TiSi15C16 (I-43m)
functional: r2SCAN
magnetization M: 0.00 μ_B/atom

NiMn2Te6 (P-31m)
functional: r2SCAN+rVV10
EFG Vzz (Ni): 0.93 ×10²¹ V/m²
Ni-site field-gradient asymmetry parameter: 0.00
magnitude of CQ(Ni): 3.63 MHz
maximum nickel nuclear quadrupole resonance (NQR) frequency: 1.82 MHz
EFG Vzz (Mn): 1.13 ×10²¹ V/m²
Mn-site field-gradient asymmetry parameter: 0.00

SmRu4B4 (I41/acd)
functional: r2SCAN
bulk modulus: 254 GPa

TiAt2 (P-3m1), temperature: 300 K
functional: r2SCAN+rVV10
cubic force at classical thermal amplitudes (% of harmonic): 23
four-phonon share of heat-carrying phonon scattering in per cent: 18
percentage contribution of tunneling to thermal conductivity: 1

Th2Rh3Sn5 (Cmc21)
functional: PBEsol+DMFT at 600 K with a fixed double counting
proportion of states on the magnetic ions at the poorer edge of the DMFT band gap, defined as 0 if the gap is absent or set by a broad band: 0.00 %

K4Tb3ErSe8 (R-3m)
functional: r2SCAN+rVV10 shifted to the HSE06 gap
remark: 4f levels left out
calculated energy difference ΔE (absorption onset minus band gap): 0.78 eV
photon energy hν at the 10 per micron onset of direct absorption: 3.57 eV
absorption coefficient at 589 nm from direct transitions: 0.00 per μm
maximum theoretical PV efficiency for a 0.5-micrometer-thick absorber (direct absorption only): 1.3 %

diiron trisulfide (P21/m)
functional: BLYP
remark: doubtful: it includes the strain energy of another functional's geometry
formation energy per atom: -0.30 eV/atom

La2NiPd3Ga4 (P-4m2)
functional: r2SCAN
remark: elastically unstable
elastic tensor component C11: 157 GPa
elastic tensor component C12: 70.0 GPa
elastic tensor component C13: 94.0 GPa
elastic tensor component C33: 136 GPa
elastic tensor component C44: 5.4 GPa
elastic tensor component C66: -1.0 GPa